Formula, Symmetry, Functional, Result
LiAuH2, R-3m, hybrid DFT (HSE06), "cell volume (hexagonal axes, Z = 3) 129.8 Å³"
Ca7Mg2Te4Se5, #166, DFT (r2SCAN), cell volume (hexagonal axes) 1562 Å³; number of formula units Z 3
Ca2YAcNi8, #160, DFT (r2SCAN), unit-cell volume (hexagonal axes) 562.3 Å³; number of atoms in the cell 36
Sc2Fe5C4, #69, DFT (r2SCAN), cell volume (Z = 4) 449.7 Å³; volume per atom 10.22 Å³
kesterite Cu2CdGeS4, I-4, r²SCAN+rVV10, cell volume V 313.5 Å³; number of atoms in the cell 16
C8H18N2Te4, #12, r²SCAN+D3(BJ)-ATM, unit cell volume (Z = 2) 917.6 Å³; volume per atom 14.34 Å³
ZnV7O17, #2, DFT (r2SCAN), volume of the conventional unit cell 709.5 Å³; number of formula units Z 2; volume per atom 14.19 Å³
CuAlS2, R3m, DFT (r2SCAN), cell volume (hexagonal axes) 221.8 Å³; number of atoms in the cell 12; volume per atom 18.48 Å³